Calculated properties

[SevenNet-0 (machine-learned potential)] orthorhombic Ag₂GaBSe₄ [Aem2]: volume of the conventional unit cell (32 atoms) = 726.7 Å³, volume per atom = 22.71 Å³
[PBEsol] orthorhombic RbKPtTe₂ [Imm2]: volume of the conventional unit cell (Z = 2) = 330.3 Å³, volume per atom = 33.03 Å³
[r2SCAN] tetragonal LiBGeO₄ [I-4]: volume of the conventional unit cell (14 atoms) = 140.0 Å³, volume per atom = 10.00 Å³
[r2SCANh] Mg15Zn8GeSe16S8 [P1]: volume of the conventional unit cell = 1150 Å³, number of formula units Z = 1
[LDA] rhombohedral Cs₃AuSeS [R3c]: volume of the conventional unit cell (hexagonal axes) = 1385 Å³, number of formula units Z = 6, volume per atom = 38.47 Å³
[r2SCAN] CaMg5InGa [C2/c] (remark: doubtful: the k-mesh, or the interpolation on it, may be too coarse): volume of the conventional unit cell (32 atoms) = 755.5 Å³
[MACE-MPA-0 (machine-learned potential)] tetragonal La₂VAlO₆ [P4/mmm]: volume of the conventional unit cell (Z = 1) = 117.2 Å³, volume per atom = 11.72 Å³
[LDA] tetragonal Au₃In₄ [I4/mmm]: volume of the conventional unit cell (14 atoms) = 284.0 Å³, volume per atom = 20.29 Å³
[r2SCAN+U+rVV10] monoclinic CrSnF₇ [P2₁]: volume of the conventional unit cell = 928.1 Å³, number of atoms in the cell = 72
[PBEsol] Ag2FeCuSb2O8 [P-4]: volume of the conventional unit cell = 202.7 Å³, number of atoms in the cell = 14, volume per atom = 14.48 Å³
[PBEsol] TiMoRu2Si2 [Pmc21]: volume of the conventional unit cell (12 atoms) = 167.1 Å³, volume per atom = 13.93 Å³
[MACE-MPA-0 (machine-learned potential)] tetragonal Sr₂CoMnO₅ [P4/mmm]: volume of the conventional unit cell (Z = 1) = 117.9 Å³
[EAM (force field)] rhombohedral AgCu [R-3m]: volume of the conventional unit cell (hexagonal axes) = 89.65 Å³, number of formula units Z = 3
[SevenNet-0 (machine-learned potential)] monoclinic Cd₆ZnHg₃Se₂Te₈ [C2]: volume of the conventional unit cell (40 atoms) = 1380 Å³
[r2SCAN] chalcopyrite BeSnAs₂: volume of the conventional unit cell = 356.0 Å³, number of atoms in the cell = 16
[SevenNet-0 (machine-learned potential)] rhombohedral GaInO₃ [R-3]: volume of the conventional unit cell (hexagonal axes) = 347.9 Å³, number of atoms in the cell = 30